Computed values

With r2SCAN with HSE06 band edges, we obtain for the oxygen self-interstitial (O_i) in CaO3Sn in R-3 (remark: further charges may be stable) a (+1/+3) transition level above the valence band of 0.37 eV, a (+1/+3) transition level below the conduction band of 4.42 eV, a (0/+1) donor level above the valence band of 1.21 eV, a donor ionization energy (0/+1) of 3.59 eV, an acceptor ionization energy (-1/0) of 3.23 eV and a (-1/0) acceptor level below the conduction band of 1.56 eV.
Calculations on Pt2RhTi3 in P4/mmm with HSE06 yield an average DOS within approximately ±0.2 eV of the Fermi level of 0.786 states/eV per atom.
Calculations on the IrRu2Si3 (1 1 0) surface in P4/mmm (8.3 Å film) with HSE06 (remark: doubtful: it includes the strain energy of another functional's geometry) yield a specific surface energy of 1.0 J/m².
Calculations on Al2Mg2Se3Te2 in P-3m1 with HSE06 yield a calculated minimum direct band gap of 2.97 eV and a calculated SOC-corrected band gap of 2.41 eV.
Calculations on gallium incorporated on the germanium sublattice (Ga_Ge) in GeLaTa in P4/nmm (1 in 8) with PBEsol yield a substitutional energy of 0.9 eV.
With r2SCAN+U, we obtain for CoMnO8P2 in P21/m (at 300 K) a third-order force as a percentage of the second-order force for classical thermal displacements of 14, a four-phonon scattering as a percentage of all scattering of heat-carrying phonons of 6 and a coherence contribution to lattice thermal conductivity in percent of 6.
With Boltzmann equation in r2SCAN+rVV10, with K's mass set to 85.5, we obtain for KAg3Sn4Si6As12 in R3m (temperature: 300, mass of: K, mass: 85.5) a share of κ_lat due to interband phonon tunnelling at room temperature (r2SCAN, Boltzmann equation, mass substitution on one element) of 18.55 %, a four-phonon scattering fraction for heat-carrying modes at room temperature from the Boltzmann transport equation with r2SCAN and an altered atomic mass for one element of 17.5 %, a κ-weighted median phonon MFP at room temperature with mass substitution on one element (Boltzmann transport, r2SCAN meta-GGA) of 23.8 nm, an a-axis lattice thermal conductivity κ_lat at room temperature with mass substitution on one element (r2SCAN, phonon BTE) of 0.91 W/(m K), a r2SCAN lattice thermal conductivity κ_lat in the b direction at room temperature from the Boltzmann transport equation with one element's mass altered of 0.91 W/(m K) and a c-axis lattice thermal conductivity at room temperature from the Boltzmann transport equation in r2SCAN with the atomic mass of one element altered of 0.90 W/(m K).
Calculations on Hf–La–Zr–O–N glass (18.6 at.% Hf, 14.5 at.% La, 4.1 at.% Zr, 54.7 at.% O and 8.2 at.% N) with r2SCAN+rVV10 (remark: a learned potential made the glass) yield a vibrational specific heat (harmonic, T = 500 K) of 0.340 J/g·K and a vibrational specific heat (harmonic, T = 600 K) of 0.349 J/g·K.
With r2SCAN, we obtain for Nb4AuC2Se in P-6m2 a η of the EFG at C of 0.00, a zz component of the Se electric-field-gradient tensor in its principal axis system of 10.2 ×10²¹ V/m² and a η of the EFG at Se of 0.00.
With r2SCAN+rVV10, we obtain for the TaB2(10-11)/Gd3BiO3(001) interface (remark: this method failed a lab check: work of separation) an ideal work of separation (W_sep) of 1.23 J/m².
With HSE06, we obtain for the nitrogen–boron complex (N_Si–B_Si) in diamond cubic Si a M_tot (q = 0) of 0 μB and a M_tot (q = -1) of 1 μB.
With r2SCAN, we obtain for Cu2S5Sr2Zr in C2/m a C44 of 30.9 GPa, a C55 of 32.5 GPa, a C66 of 44.6 GPa, a C15 of 0.3 GPa, a C25 of 1.3 GPa and a C35 of -4.6 GPa.